First-principles data

r2SCAN gives YZrRuIr (space group No. 216) a real part of the dielectric constant at a wavelength of 633 nm of -2.5 and an imaginary part of the dielectric function at 633 nm of 15. r2SCAN with HSE06 band edges predicts that interstitial hydrogen in SrCuSF (space group No. 129) has a N_unpaired (q = +1) of 0.00, a N_unpaired (q = 0) of 1 and a N_unpaired (q = -1) of 0.00. BLYP gives LuGeNO2 (space group Imma) a CBM effective mass of 1.01 m0. PBEsol gives 21R-silicon carbide (under uniaxial strain of +3.6% in the [1-100] direction, other dimensions fixed) a min. optical phonon freq. at Γ (imag. as negative) of 120.8 cm⁻¹, an average ε∞ of 7.287 and a long-wavelength refractive index n∞ averaged over polarisation directions of 2.700. Measurements on unstrained SiC (moissanite, P63mc) find a refractive index of 2.67. Measurements on unstrained SiC (phase not stated) find an electronic permittivity of 6.7 (table mostly at 300 K). r2SCAN+rVV10 gives GaSb (110) with a ZnTe (110) overlayer (remark: this method missed its lab check) a conduction-band edge of ZnTe above that of GaSb of 0.64 eV. In experiments on the interface of GaSb with ZnTe, the conduction band offset is 1.25 eV (in size, crystalline ZnTe on GaSb(110), photoemission). r2SCAN predicts that PtAsO4 (space group No. 109) has a magnetic moment per atom of 0.0 μB per atom. r2SCAN with spin–orbit coupling predicts that silver zinc tin sulfide (Ag2ZnSnS4) (space group No. 82) has a r2SCAN gap with SOC of 0.95 eV. HSE06 predicts that Mg2ZnS3 (space group No. 164) has a theoretical band gap Eg of 2.6 eV.